Computed values

Task: estimate the r2SCAN+rVV10 result for orthorhombic LiMgN.
Answer: cell volume per atom 10.3 Å^3/atom